a-Si<sub>0.43</sub>B<sub>0.31</sub>Al<sub>0.2</sub>Y<sub>0.06</sub>O<sub>0.77</sub>N<sub>0.63</sub> by r2SCAN+rVV10 (remark: a learned potential made the glass) -> mass per unit volume 2.772 g/cm³, elastic modulus 127.989 GPa, average coordination number of the cations 3.859, mean bond length 1.732 Å, formation energy per atom -2.046 eV atom⁻¹
P3<sub>1</sub>21 GeO<sub>2</sub>(10-10) on top of Pbca HfO<sub>2</sub>(011) by r2SCAN+rVV10 with HSE06 band edges -> E<sub>v</sub>(GeO<sub>2</sub>) - E<sub>v</sub>(HfO<sub>2</sub>) -0.638 eV, E<sub>c</sub>(GeO<sub>2</sub>) - E<sub>c</sub>(HfO<sub>2</sub>) -1.22 eV
La2Ag2ZnHgGa4 [C222] by MACE-MPA-0 (machine-learned potential) -> polycrystalline transverse sound velocity 2.004 km/s, θ<sub>D</sub>^el 239.5 K
Mn<sub>3</sub>Pd<sub>5</sub> [Cmmm] by r2SCAN meta-GGA -> net magnetization 0.53 μB/atom
Cs<sub>6</sub>OTeS [P3m1] by HSE06+BSE -> exciton binding energy (lowest direct state) 0.658 eV
ScCoRh2B [P4/mmm] by r2SCAN meta-GGA -> average interband ε₂ between 800 and 2500 nm 21
PbHg2STe2 [P3m1] by SG4 -> volume per atom 32.1 A^3/atom
vertical MoSTe/WS<sub>2</sub> heterostructure of monolayers by r2SCAN+rVV10 with HSE06 band edges (remark: this method failed a lab check: barrier for holes) -> E<sub>v</sub>(WS<sub>2</sub>) - E<sub>v</sub>(MoSTe) -1.039 eV
Ge<sub>3</sub>Se<sub>2</sub>S [P3m1] by HSE06 with spin-orbit coupling -> theoretical bandgap energy 0.58 eV
Ba<sub>3</sub>SrCo<sub>4</sub>O<sub>12</sub> [Pmm2] by r2SCAN+U -> zz component of the Sr electric-field-gradient tensor in its principal axis system 6.44 ×10²¹ V/m², electric field gradient asymmetry η at the strontium nucleus 0.11, unsigned quadrupole coupling constant (QCC) of Sr 47.5 MHz, highest nuclear quadrupole resonance frequency of strontium 7.91 MHz
Nb<sub>3</sub>Sb<sub>2</sub>Te<sub>5</sub> [I-43m], nitrogen incorporated on the tellurium sublattice (N<sub>Te</sub>), Wyckoff position 12d at (0.25, 0.5, 0) by HSE06 hybrid DFT -> acceptor ionization energy (0/-1) 0.84 eV, trap depth E<sub>c</sub> − E<sub>t</sub> (0/-1) 0.40 eV
SmCoC<sub>2</sub> [Amm2] by r2SCAN meta-GGA -> zz component of the Co electric-field-gradient tensor in its principal axis system 8.89 ×10²¹ V/m², electric field gradient asymmetry η at the cobalt nucleus 0.28, unsigned quadrupole coupling constant (QCC) of Co 90.2 MHz, highest nuclear quadrupole resonance frequency of cobalt 19.2 MHz, zz component of the C electric-field-gradient tensor in its principal axis system -2.94 ×10²¹ V/m², electric field gradient asymmetry η at the carbon nucleus 0.93
Ca2Ir2Zn3Al [Cm] by r2SCAN meta-GGA -> real relative permittivity (n² − k²) at 633 nm -6.0, imaginary part of the dielectric constant at a wavelength of 633 nm 23
monoclinic HfO<sub>2</sub> [P2<sub>1</sub>/c], barium-strontium pair (Ba<sub>Hf</sub>–Sr<sub>Hf</sub>) by HSE06 hybrid DFT (remark: the host may rearrange around Ba_Hf–Sr_Hf(0); the host may rearrange around Ba_Hf(0); the host may rearrange around Sr_Hf(0)) -> pairing energy for neutral defects (energy cost of separating the pair) 1.79 eV
Ni<sub>6</sub>SiGa [P4/mmm] by WC -> mean density of states in a window of roughly ±0.2 eV centred on E<sub>F</sub> 0.908 states/eV per atom, spin polarization P close to the Fermi level -27.55 %, largest local magnetic moment (spin contribution) 0.165 μB
CoB [Pnma], double counting: fixed, bands: r2scan, kelvin: 600 by r2SCAN+DMFT at 600 K with a fixed double counting, paramagnetic -> PM-state E<sub>gap</sub> (DMFT) 0.0 eV, DMFT mass enhancement 1.30; vs expt.: CoB (Pnma): band gap 0 eV (a metal, no gap)